Computed values

| Crystal | Space group | Case | Theory | Mean atomic volume [Å³ per atom] |
|---|---|---|---|---|
| BaCN2 | I4/mcm | - | HSE06 | 16.4 |
| Ba3ScSe4F | I4/mcm | - | r2SCAN | 30.0 |
| KNa2BrF2 | P4/mmm | - | r2SCAN | 20.1 |
| Mg2MoB5 | Amm2 | spin polarisation off | r2SCAN | 10.1 |
| ScSn3 | Cmcm | - | PBEsol | 24.0 |
| TiWCo6 | P-6m2 | - | EAM (force field) | 12.4 |
| BaU2O7 | I41/amd | - | r²SCAN+rVV10 | 15.1 |
| PdAuGa4 | R-3m | - | r2SCAN | 18.1 |
| HgMo6Se2S6 | R-3 | - | r2SCAN | 19.3 |
| Cd2HgSSe2 | I-4m2 | - | Stillinger-Weber (force field) | 26.9 |
| AlOBr | Pca21 | - | rev-vdW-DF2 | 20.3 |
| EuIrBi | Pnma | - | PBE | 24.2 |